Calculated properties

According to DFT (PBEsol), Cu1 In3 La3 Pt2 (P-62m, no. 189) has a cell volume V (9 atoms) of 206.6 Å³. At the r2SCAN meta-GGA level, HfZr2Pd5 (Pbam) shows a cell volume V (16 atoms) of 279.2 Å³. At the r²SCAN+rVV10 level, Br4 Se1 W1 (P-1, no. 2) shows a cell volume V of 359.3 Å³, a number of formula units Z of 2 and a volume per atom of 29.94 Å³. At the r2SCAN meta-GGA level, B1 In1 P2 (P3m1, no. 156) shows a cell volume V of 72.68 Å³ and a number of atoms in the cell of 4. According to WC, hexagonal copper(II) selenide has a cell volume V of 240.8 Å³ and a number of atoms in the cell of 12. According to DFT (PBEsol), As1 Li3 S1 Se3 (Cm, no. 8) has a cell volume V of 359.0 Å³, a number of formula units Z of 2 and a volume per atom of 22.44 Å³. According to r2SCAN meta-GGA, Bi2 Ho1 I1 O4 (P4/mmm, no. 123) has a cell volume V (Z = 1) of 147.0 Å³ and a volume per atom of 18.37 Å³. At the r2SCAN meta-GGA level, Cu1 Ni1 Zn2 (P4/mmm, no. 123) shows a cell volume V (Z = 1) of 48.16 Å³. According to N12, O2 Sc3 Se2 (C2/m, no. 12) has a cell volume V (Z = 2) of 223.7 Å³. According to DFT (PBE), Cr4 Hf3 Ni1 Ti6 (P63/mmc, no. 194) has a cell volume V of 453.9 Å³, a number of formula units Z of 2 and a volume per atom of 16.21 Å³. At the r2SCAN meta-GGA level, Ce3EuErN5 (P21/m) shows a cell volume V of 317.6 Å³ and a number of formula units Z of 2. At the SCAN+rVV10 level, LaTi2MgC (P4/mmm) shows a cell volume V (5 atoms) of 97.53 Å³ and a volume per atom of 19.51 Å³.